Calculated properties

Mg4STe2Se (Pm); GGA-PBEsol; volume of the conventional unit cell: 228.4 Å³; number of atoms in the cell: 8
Al₃ZnBa (I4mm, no. 107); HISS; cell volume V (Z = 2): 226.5 Å³
MnCoKAs₂ (I4̄m2, no. 119); PET-OMat-S (machine-learned potential); unit-cell volume: 206.5 Å³; number of atoms in the cell: 10
AgAlO2 (P63/mmc); TPSS; unit-cell volume: 89.31 Å³; number of formula units Z: 2
ordered Rb₀.₅Cs₀.₅O₃ (Cmmm, no. 65); MACE-MPA-0 (machine-learned potential) (remark: doubtful: it relaxed to a cell whose proportions differ from the given one's by over 8%); unit cell volume: 338.6 Å³; number of atoms in the cell: 16
Sn₂Rh₂Ce (P4/nmm, no. 129); PET-OMat-S (machine-learned potential); unit cell volume: 217.4 Å³; number of atoms in the cell: 10; volume per atom: 21.74 Å³
Na3MgNbO5 (P2/c); r2SCAN meta-GGA; unit-cell volume (40 atoms): 453.6 Å³
VHfO₄ (P2/c, no. 13); HSE06 hybrid DFT; cell volume: 122.5 Å³; number of atoms in the cell: 12
KLiCu2Cl4 (I222); HSE06 hybrid DFT; unit-cell volume: 402.9 Å³; number of formula units Z: 2
Ga₃P₂As (P3m1, no. 156); GGA-PBEsol; volume of the unit cell (Z = 1): 128.3 Å³
PtW₂Ta (Fm3̄m, no. 225); GGA-PBEsol; unit cell volume: 256.4 Å³; number of formula units Z: 4
Ga₂La (P6/mmm, no. 191); DFT-LDA; volume of the conventional unit cell (Z = 1): 67.66 Å³; volume per atom: 22.55 Å³
Ni₃IrV₄ (R3̄m, no. 166); GGA-PBEsol; unit cell volume (hexagonal axes): 294.2 Å³; number of atoms in the cell: 24; volume per atom: 12.26 Å³
Ni₃CoGe₂Si₂ (Pm, no. 6); GGA-PBE; volume of the unit cell: 103.1 Å³; number of formula units Z: 1
ZrTlAg₃S₄ (P4̄3m, no. 215); PET-OMAD-S (machine-learned potential); unit cell volume: 235.5 Å³; number of formula units Z: 1
HfSn3S8 (R-3m); GGA-PBEsol; unit cell volume (hexagonal axes, 36 atoms): 826.7 Å³; volume per atom: 22.96 Å³